Calculated properties

Crystal & Symmetry & Method & Remark & Result \\
\hline
monoclinic Sr2Pd2Ga & C2/c, monoclinic & GGA-PBEsol & - & conventional cell volume 465.0 Å³; number of formula units Z 4 \\
monoclinic Mn2V3O8 & C2/m, monoclinic & r2SCAN+U & - & conventional cell volume 285.5 Å³; number of formula units Z 2 \\
β-GeS2 & P21/c & r2SCAN+rVV10 & - & conventional cell volume (Z = 16) 1240 Å³ \\
Cs2Ag2TiS4 & C222 & HSE12s+SOC & - & conventional cell volume 521.0 Å³; number of atoms in the cell 18; volume per atom 28.95 Å³ \\
monoclinic CaCd2Ga2N4 & Cm, monoclinic & r²SCAN & - & conventional cell volume (18 atoms) 248.6 Å³ \\
cubic U3Co3Sb4 & I-43d, cubic & GGA-PBE & - & conventional cell volume (Z = 4) 805.2 Å³ \\
Cs2TlNiF6 & Fm-3m & PBE+U & - & conventional cell volume (Z = 4) 730.4 Å³; volume per atom 18.26 Å³ \\
tetragonal In4GaPAs4 & I4mm, tetragonal & GGA-PBE & - & conventional cell volume 450.7 Å³; number of atoms in the cell 20 \\
orthorhombic ThPt2Si2 & Fmmm, orthorhombic & MS0 & - & conventional cell volume 350.2 Å³; number of formula units Z 4 \\
tetragonal Li4Ag4In & I4/mmm, tetragonal & r²SCAN & - & conventional cell volume 304.0 Å³; number of formula units Z 2; volume per atom 16.89 Å³ \\
low cristobalite (silica) & - & r²SCAN & - & conventional cell volume (Z = 4) 172.6 Å³ \\
TiIn & P4/mmm & GGA-PBEsol & - & conventional cell volume 37.18 Å³; number of atoms in the cell 2 \\
tetragonal LuYRu2Si2 & P4mm, tetragonal & BEEF-vdW & - & conventional cell volume 113.4 Å³; number of formula units Z 1 \\
tetragonal GaAlP2 & P-4m2, tetragonal & AM05 & - & conventional cell volume 82.49 Å³; number of formula units Z 1; volume per atom 20.62 Å³ \\
monoclinic W4B3 & C2/m, monoclinic & r2SCAN+SOC & - & conventional cell volume 160.9 Å³; number of formula units Z 2 \\
tetragonal NaCuCdTe2 & P-4m2, tetragonal & PET-OMat-S (machine-learned potential) & - & conventional cell volume (Z = 1) 145.5 Å³ \\
tetragonal SrErMg2 & P4/mmm, tetragonal & r²SCAN & - & conventional cell volume (Z = 1) 124.6 Å³ \\
orthorhombic K2Na2AsCl & Pmn2_1, orthorhombic & PET-OMat-S (machine-learned potential) & - & conventional cell volume (Z = 2) 376.6 Å³ \\
tetragonal Pt5RuZn4 & P4/mmm, tetragonal & GGA-PBEsol & - & conventional cell volume (10 atoms) 142.2 Å³ \\
cubic NbNiSi & F-43m, cubic & revPBE & - & conventional cell volume (12 atoms) 184.4 Å³ \\
GaAl3As4 & R3m & WC & - & conventional cell volume (hexagonal axes) 558.5 Å³; number of formula units Z 3; volume per atom 23.27 Å³ \\
orthorhombic FeCoB2 & Imma, orthorhombic & GGA-PBEsol & - & conventional cell volume (16 atoms) 123.0 Å³ \\
tetragonal Ba2SbH & P4/nmm, tetragonal & PET-MAD-S 1.6 (machine-learned potential) & - & conventional cell volume 257.4 Å³; number of formula units Z 2 \\
La2Rh3Hg & R-3m & r²SCAN & - & conventional cell volume (hexagonal axes) 362.6 Å³; number of formula units Z 3; volume per atom 20.14 Å³ \\
CdI2-type manganese(II) iodide & - & LDA+U & not the ground state & conventional cell volume (Z = 1) 95.04 Å³ \\
monoclinic NiGeP3 & Cc, monoclinic & r²SCAN & - & conventional cell volume 319.8 Å³; number of formula units Z 4; volume per atom 15.99 Å³ \\
triclinic NaFe2O4 & P-1, triclinic & r2SCAN+U & - & conventional cell volume (Z = 1) 83.65 Å³; volume per atom 11.95 Å³ \\
CaCuP2O7 & P21/c & HSEsol & - & conventional cell volume 510.0 Å³; number of formula units Z 4 \\
monoclinic TaNb3As2Sb2 & Cm, monoclinic & PET-OMat-S (machine-learned potential) & - & conventional cell volume 314.4 Å³; number of formula units Z 2; volume per atom 19.65 Å³ \\
hexagonal MoTcP2 & P-6m2, hexagonal & GGA-PBEsol & - & conventional cell volume (8 atoms) 111.4 Å³ \\
HfZr2TiO8 & P-4m2 & GGA-PBE & - & conventional cell volume (12 atoms) 133.6 Å³; volume per atom 11.13 Å³ \\
hexagonal tantalum phosphide & P-6m2, hexagonal & LDA & - & conventional cell volume (Z = 1) 30.35 Å³ \\